First-principles data

* SrAl₂S₄ (strontium thioaluminate) [Cccm, orthorhombic]: DFT (r2SCAN) Frohlich coupling (hole) 2.6, Frohlich coupling (electron) 2.2
* zinc-blende ZnSe, temperature: 300: Boltzmann equation in the hybrid HSE06 mean lattice thermal conductivity at 300 K by the Boltzmann equation in HSE06 19.22 W/(m K), lattice thermal conductivity in its worst direction at 300 K by the Boltzmann equation in HSE06 19.22 W/(m K), ratio of the best direction's lattice thermal conductivity to the worst's at 300 K by the Boltzmann equation in HSE06 1.00, mean width of the phonons, as a share of their frequency, at 300 K by the Boltzmann equation in HSE06 0.90 %, share of the lattice thermal conductivity that is tunnelling between modes at 300 K by the Boltzmann equation in HSE06 1.00 % [experiment: thermal conductivity = 19 W/(m K) (sphalerite)]
* epsilon-indium monoselenide: vdW-DF2 volume 33.8 Å³ per atom
* Ba₃ZnO [Pm3̄m, cubic]: r²SCAN+rVV10 mean Bader basin volume (Ba) 31.4 Å³, mean Bader basin volume (Zn) 49.5 Å³, mean Bader basin volume (O) 16.1 Å³
* I4/mcm Ni₂B (211)/F4̄3m ZnS (110): r²SCAN+rVV10 shortest distance across 1.86 Å, interface dipole 0.477 eV
* CaSc₂O₄ (calcium scandate) [Cmcm, orthorhombic], substitutional iron impurity at the scandium site (Fe_Sc), optimal growth conditions for forming the defect: r²SCAN with HSE06 band edges formation energy with Fermi level at valence band top (charge 0) 0.44 eV, formation energy with Fermi level at valence band top (charge -1) 3.44 eV
* VSbO₅ [C2/c, monoclinic]: DFT (r2SCAN) highest phonon frequency 1002 cm-1, highest longitudinal phonon frequency at gamma 1002 cm-1, mean phonon frequency 416 cm-1, Debye temperature of the mean phonon frequency 798 K, widest phonon gap 201 cm-1, zero point energy 77.3 meV/atom
* kalsilite (KAlSiO4) [P63], holes: HSE06+SOC Seebeck coefficient at 900 K (doping 1e+18 per cm³) 829 μV/K, Seebeck coefficient at 900 K (doping 1e+19 per cm³) 630 μV/K, Seebeck coefficient at 900 K (doping 1e+20 per cm³) 432 μV/K, Seebeck coefficient at 900 K (doping 1e+21 per cm³) 234 μV/K